Crystal & Space group & Case & Functional & Remark & Result \\
\hline
lautarite calcium iodate & P2₁/c & - & r²SCAN & - & ⟨V_Bader⟩(Ca) 12.0 Å3; ⟨V_Bader⟩(I) 17.3 Å3; ⟨V_Bader⟩(O) 15.9 Å3 \\
Pd5Pt3 & I-4m2 & - & r²SCAN & - & Fermi-level density of states 1.54 per eV per atom \\
Cs3H2F & I4/mmm & - & HSE06 & - & E_f -1.0 eV per atom \\
rhombohedral Th₂IrBr₂ & R-3m & - & r2SCAN+rVV10 & - & Im ε_inter at ħω = 3 eV 4.8; Im ε_inter at ħω = 5 eV 6.5 \\
IrPd2Sb2Te & Pnma & - & r²SCAN & - & magnetic moment per atom 0.0 μB per atom \\
orthorhombic Sr₂ZnAsP & Cmc2₁ & - & r2SCAN+rVV10 and r2SCAN & - & elastic constant C11 114 GPa; elastic constant C12 38.3 GPa; elastic constant C13 29.7 GPa; elastic constant C22 55.0 GPa; elastic constant C23 40.8 GPa; elastic constant C33 63.3 GPa \\
MgAg(110) deposited on ZnSe(110) & - & - & r2SCAN+rVV10 & this method failed a lab check: work of separation & interface separation energy 0.89 J/m2 \\
pyroxene-type BiGaO₃ & - & - & Boltzmann equation in r2SCAN+rVV10 & - & relative coherence contribution to the lattice thermal conductivity at 300 K (BTE, r2SCAN) 15.90 %; ratio of the largest to the smallest principal lattice thermal conductivity at 300 K in r2SCAN with van der Waals interactions 1.96; smallest principal value of the lattice thermal conductivity tensor at 300 K from r²SCAN with van der Waals interactions 1.91 W/m·K; mode-averaged phonon linewidth normalized by frequency at 300 K in r2SCAN with van der Waals corrections 2.9 %; orientation-averaged phonon thermal conductivity at 300 K from r²SCAN Boltzmann transport calculations 2.97 W/m·K \\
MgTa4Ir5 & P4/mmm & - & r²SCAN & - & mean ε2 over 800–2500 nm (interband only, no Drude term) 16 \\
La2MgNiO6 & R-3 & - & r2SCAN+U & - & average frequency weighted by the La partial VDOS 130 1/cm; average frequency weighted by the Mg partial VDOS 365 1/cm; average frequency weighted by the Ni partial VDOS 376 1/cm; average frequency weighted by the O partial VDOS 410 1/cm \\
silicon clathrate V & - & - & r2SCAN + SOC & - & valence-band spin splitting 0.00 meV; spin-splitting parameter α of the valence band 0.00 eV Å; magnitude of the conduction-band spin splitting 0.00 meV; conduction-band spin-splitting constant α 0.00 eV Å \\
Ta3Nb2B6 & Cmmm & - & r²SCAN & - & total DOS at the Fermi energy calculated with SOC 0.24 per eV per atom; cohesive energy including spin-orbit coupling 7.43 eV per atom \\
orthorhombic Mg₃Cd₂ZnO₆ & Amm2 & - & r2SCAN+rVV10 & - & lowest optical-branch frequency at the BZ center (negative for an imaginary mode) 39.16 1/cm \\
rhombohedral K₂ScInI₆ & R3 & - & r2SCAN+rVV10 & - & Vzz(Sc) 0.09 ×10²¹ V/m²; asymmetry parameter of the electric field gradient at Sc 0.00; modulus of the scandium nuclear quadrupole coupling e²Qq/h 0.478 MHz; frequency of the uppermost Sc NQR line 0.102 MHz; Vzz(In) 0.96 ×10²¹ V/m²; asymmetry parameter of the electric field gradient at In 0.00 \\
(010) orthorhombic EuNi₅As₃ surface & Cmcm & a half layer of Ni termination above 2 Ni and 3 As & r²SCAN & - & E_surf 1.3 J/m2 \\
a-O₀.₇₁₄₃Ta₀.₂₈₅₇ & - & interstitial Na (Naᵢ), mean over sites & r²SCAN & the same calculation in HSE06 failed its lab check; a learned potential made the glass & (+1/0) thermodynamic transition level above the valence band edge 3.64 eV \\